Formula  Symmetry  Case  Method  Remark  Result
cubic Nb6WRh  Pm-3  -  r2SCAN  -  imaginary dielectric function ε2 (interband only) at 0.5 eV 113; imaginary dielectric function ε2 (interband only) at 0.75 eV 82; imaginary dielectric function ε2 (interband only) at 1 eV 68; imaginary dielectric function ε2 (interband only) at 1.25 eV 56; imaginary dielectric function ε2 (interband only) at 1.5 eV 41; imaginary dielectric function ε2 (interband only) at 2 eV 35
zircon (ZrSiO4)  -  La–N complex (La_Zr–N_O)  HSE06  La_Zr–N_O(+4) may not be converged; the host may rearrange around La_Zr–N_O(+4)  magnetic moment (q = +4) 0 μ_B
rhombohedral GeSbTe3  R-3  negative charge carriers (e⁻)  r2SCAN + spin-orbit coupling  The undoped crystal's own electrons and holes change the coefficient by 10 μV/K or more up to 10¹⁸ per cm³ at 600 K and up to 10¹⁹ at 900 K, and the second set's often at heavier doping and lower temperature too. Those values hang on the gap, and on giving electrons and holes the same relaxation time. r2SCAN usually makes a gap too narrow. HSE06 gives these bands a gap of 0.34 eV  maximum S²σ/τ at 300 K 21 ×10¹⁰ W/(m K² s); maximum S²σ/τ at 600 K 46 ×10¹⁰ W/(m K² s); maximum S²σ/τ at 900 K 58 ×10¹⁰ W/(m K² s)
SrCaSb2N2  Pm  -  PET-OMAD-S (machine-learned potential)  -  highest zone-center phonon frequency of the computed cell 655.2 cm^-1; CaSbN–SrSbN mixing energy (P21/m endmembers as reference) 21.21 meV/atom